First-principles data

With DFT-r2SCAN, we obtain for ZrSnSb (P4/nmm) a DOS at EF with SOC of 0.40 per eV per atom.
With DFT-r2SCAN, we obtain for the Lu-Ir-Ga compound Lu3Ir3Ga8 (Immm) a DOS at EF with SOC of 0.40 per eV per atom.
Calculations on the barium cerium protactinium nitride Ba2CePaN4 (P2/m) with DFT-r2SCAN yield a DOS at EF with SOC of 0.48 per eV per atom.
Calculations on the Sr-Pb compound SrPb3 (Pm-3m) with DFT-r2SCAN yield a DOS at EF with SOC of 0.42 per eV per atom.
With DFT-r2SCAN, we obtain for Ni2TaGa (Fm-3m) a DOS at EF with SOC of 0.49 per eV per atom.
Calculations on the barium scandium hafnium selenide Ba2ScHfSe6 (Fm-3m) with r²SCAN+rVV10 yield a DOS at EF with SOC of 0.38 per eV per atom.
Calculations on the Ca-Au-Al compound Ca2Au7Al3 (P2/m) with DFT-r2SCAN yield a DOS at EF with SOC of 0.38 per eV per atom.
With r²SCAN+rVV10, we obtain for CrSbTe4 (C2/m) a DOS at EF with SOC of 0.43 per eV per atom.
With DFT-r2SCAN, we obtain for the Zr-Mn-Sn compound ZrMnSn (P6_3/mmc) a DOS at EF with SOC of 0.65 per eV per atom.
Calculations on the Ca-Ir-Zn compound Ca2Ir3Zn (R-3m) with DFT-r2SCAN yield a DOS at EF with SOC of 0.61 per eV per atom and an atomisation energy per atom including spin-orbit effects of 4.64 eV per atom.
With DFT-r2SCAN, we obtain for the Sm-Pt-Sn compound SmPtSn (P-62m) a DOS at EF with SOC of 0.29 per eV per atom.
Calculations on SrAu4In6 (I-42m) with DFT-r2SCAN yield a DOS at EF with SOC of 0.40 per eV per atom.